According to r2SCAN+rVV10, LiCa$_{3}$Te$_{4}$ (space group Pm$\bar{3}$m, cubic) has a volume of the conventional unit cell (Z = 1) of 247.3 Å³ and a volume per atom of 30.91 Å³. At the HSE level, MgAlGaSe$_{2}$Te$_{2}$ (space group C2, monoclinic) shows a volume of the conventional unit cell (Z = 2) of 406.6 Å³. At the DFT-LDA level, Ba2CuTeO6 (space group C2/m) shows a volume of the conventional unit cell of 539.6 Å³ and a number of formula units Z of 4. According to WC, ordered Ba$_{0.5}$Sr$_{0.5}$WO$_{4}$ (space group I$\bar{4}$, tetragonal) has a volume of the conventional unit cell (24 atoms) of 372.9 Å³.